Computed values

According to r2SCAN, GaAl₆ScN₈ [P3m1] (+2.4% uniaxial strain along [0001]) has a mean ε_trans of -0.479 %.

At the PBEsol level, Co₂Ru₃ [I4/mmm] (+1.2% uniaxial strain along [001]) shows a mean ε_trans of -0.384 %.

At the r2SCAN level, Cr₂Sr₃O₈ [R-3m] (+1.5% uniaxial strain along [0001]) shows a mean ε_trans of -0.529 %.